{"formula": "KAuIn3", "sg": "I4mm", "xc": "r²SCAN", "width of hyperbolic range [eV]": 0.00, "mean interband ε2 from 800 to 2500 nm": 24}
{"formula": "ordered Mg2.5Zn0.5Au", "sg": "Pbam", "xc": "r²SCAN", "width of hyperbolic range [eV]": 0.00, "mean interband ε2 from 800 to 2500 nm": 64}
{"formula": "Sc4Se3S2", "sg": "C2/m", "xc": "r²SCAN", "width of hyperbolic range [eV]": 0.00, "mean interband ε2 from 800 to 2500 nm": 6.6}
{"formula": "Ca2Pd3Ga4", "sg": "Cmce", "xc": "r²SCAN", "width of hyperbolic range [eV]": 0.00, "mean interband ε2 from 800 to 2500 nm": 47}